First-principles data

Task: estimate the rVV10 result for InGa5Se2S4 (Cm, #8).
Answer: volume 24.4 Å³/atom

Task: estimate the r2SCAN+rVV10 result for BaTcO4Br (C2/m).
Answer: field gradient Vzz (Ba) -4.78 ×10²¹ V/m², field gradient's asymmetry (Ba) 0.40, quadrupole coupling size (Ba) 27.3 MHz, highest NQR line (Ba) 14.0 MHz, field gradient Vzz (Tc) -3.55 ×10²¹ V/m² and field gradient's asymmetry (Tc) 0.31

Q: What does r2SCAN+rVV10 give for Tl3UNp2Te6 (C2/m, #12)?
A: The nearest neighbours (Np–Te) is 3.16 Å, the nearest neighbours (U–Te) is 3.16 Å and the nearest neighbours (Tl–Te) is 3.44 Å.

Q: What does r²SCAN give for AuSiAs (C2, #5) (calculated at 600 K)?
A: The lattice thermal conductivity within one 100 nm grain (a) is 4.3 W/(m K), the lattice thermal conductivity within one 100 nm grain (b) is 6.5 W/(m K) and the lattice thermal conductivity within one 100 nm grain (c) is 7.2 W/(m K).

Task: estimate the r²SCAN result for AuAlSiSe4 (I-4, #82).
Answer: elastic Debye temperature 229.7 K

Task: estimate the r²SCAN result for Cs2Bi(CO3)2 (C2/m, #12).
Answer: energy of formation -1.59 eV/atom

Q: What does r2SCAN+rVV10 give for C10H10N2 (Fdd2, #43)?
A: The distance to the next valence band is 0.00 eV.

Task: estimate the r2SCAN+rVV10 result for NH4NiMoSe4 (P1).
Answer: energy above hull 51 meV/atom, cohesive energy 3.65 eV/atom and density 4.36 g/cm³